Computed values

PET-OMat-S (machine-learned potential) predicts that Rh$_4$Ni$_5$ (I4/mmm) (remark: without LO-TO splitting) has a maximum zone-center phonon frequency (no LO-TO splitting) of 243 cm⁻¹.
DFT-r2SCAN predicts that Ga$_7$N$_3$Sb$_2$As$_2$ (P1) has a median optical transition energy E$_{med}$ of 3.754 eV.